First-principles data

| Compound | Space group | Functional | Remark | Magnetic moment [μB per formula unit] |
|---|---|---|---|---|
| TiY₄N₄ | I4/m | r2SCAN | the magnetic order is undecided | 0.00 |
| vanadium dibromide (VBr₂) | P3̄m1 | LDA | other calculations of this phase find no net moment | 3.0 |
| RuCa₃ | Cmmm | r2SCAN | the magnetic order is undecided | 0.13 |
| TaCo3Ga2 | P-3m1 | PBEsol | - | 1.97 |
| ReO₂Cl₃ | P1̄ | r²SCAN+rVV10 | - | 0.00 |
| DySBr | Pmmn | r²SCAN+D4 | 4f moments left out | 0.00 |
| C16 Zr2Ni | I4/mcm | HSE06 | - | 0.1 |
| PdCo₅ | P3̄m1 | PBEsol | - | 8.54 |
| Pr2InGe2 | P4/mbm | r2SCAN | 4f moments left out | 0.00 |
| ZnSb2F8 | C2/m | HSE06+D3 | - | 0.00 |
| CoLa₃Sb₄Te₂ | P2₁/m | r2SCAN | the magnetic order is undecided | 1.29 |
| SrMgIn4P4 | R-3m | PBE | - | 0.00 |